Calculated properties

| formula | symmetry | method | bulk modulus [GPa] |
|---|---|---|---|
| CuAu2F8 | P-1 | r2SCAN+rVV10 | 41 |